Computed values

LaHf3 in P-6m2 / HSEsol / cell volume V 98.50 Å³ / number of formula units Z 1 / volume per atom 24.62 Å³
Zr3PtNi2Zn3 in P-62m / DFT-r2SCAN / unit cell volume 145.0 Å³ / number of atoms in the cell 9